First-principles data

crystal; symmetry; method; remark; result
t-aluminum fluoride; -; r2SCAN; -; "cell volume 747.5 Å³; number of formula units Z 16; volume per atom 11.68 Å³"
Mg4 S1 Se1 Te2; P1, No. 1; PET-MAD-S 1.6 (machine-learned potential); -; "unit cell volume 460.0 Å³; number of formula units Z 2"
As2 B2 Ga1 Sb1; Imm2, No. 44; PBEsol; -; "unit cell volume 210.2 Å³; number of formula units Z 2"
LiCoO2; Pna21; r2SCAN; -; volume of the conventional unit cell (16 atoms) 171.0 Å³
CoWO4(CO2); Pc; r2SCAN+U+rVV10; -; "volume of the unit cell 846.0 Å³; number of atoms in the cell 72; volume per atom 11.75 Å³"
Cu2 Ge2 Sc1; I4/mmm, No. 139; r2SCAN; -; "conventional cell volume 156.3 Å³; number of atoms in the cell 10; volume per atom 15.63 Å³"
Bi3AlO6; R3; LDA; -; "conventional cell volume (hexagonal axes, Z = 3) 415.6 Å³; volume per atom 13.85 Å³"
Cu2 P3 Ti2; P6₃/mmc, No. 194; r2SCAN; -; "unit cell volume 206.4 Å³; number of formula units Z 2"
Si4 Sr3 Y1; Cm, No. 8; PET-OMAD-S (machine-learned potential); -; "unit cell volume 399.3 Å³; number of atoms in the cell 16; volume per atom 24.96 Å³"
CeNi2Al3; P6/mmm; rev-vdW-DF2; -; "unit-cell volume 96.60 Å³; number of formula units Z 1"
Al1 Fe1 La2 O6; P4/mmm, No. 123; PBEsol; -; "conventional cell volume 108.6 Å³; number of formula units Z 1; volume per atom 10.86 Å³"
Sr3NbN3; Cmcm; r2SCAN; -; "volume of the conventional unit cell 564.4 Å³; number of formula units Z 4"
Ca2 O3 Sr1; P3̄m1, No. 164; LDA; -; unit cell volume (Z = 1) 84.39 Å³
Ag2 Au1 O6 Sc3; P3̄m1, No. 164; r2SCAN; -; "volume of the conventional unit cell (Z = 1) 165.5 Å³; volume per atom 13.79 Å³"
Ge1 Nb1 Se1; P4/nmm, No. 129; optB88-vdW; doubtful: the cells may differ in a second way, such as a distortion that only some of them made, so their differences needn't come from the stated change; "cell volume V 111.2 Å³; number of atoms in the cell 6"
BaGa4Se7; Pc; r2SCAN+D3; -; "unit-cell volume (Z = 2) 629.3 Å³; volume per atom 26.22 Å³"